PET-OMat-S (machine-learned potential) predicts that Rb2K2CdP2 in R-3m has a unit cell volume (hexagonal axes, 21 atoms) of 822.9 Å³.
DFT-PBEsol gives wurtzite aluminum antimonide a unit cell volume of 117.3 Å³, a number of formula units Z of 2 and a volume per atom of 29.32 Å³.
DFT-r2SCAN gives WOs3B in P63/mmc a unit cell volume (Z = 2) of 130.1 Å³.
PBE+D3 gives BiLi<sub>2</sub>AsF<sub>12</sub> in P-1 a unit cell volume (Z = 1) of 204.7 Å³ and a volume per atom of 12.80 Å³.